Simulation summary

With r²SCAN, we obtain for Sr₂TmReO₆ (Fm3̄m) a Re site magnetic moment without 4f moments of 0.92 μ_B and an O site magnetic moment without 4f moments of 0.03 μ_B.

Calculations on Er2V2O7 (Fd-3m) with r²SCAN+U yield a V site magnetic moment without 4f moments of 0.84 μ_B.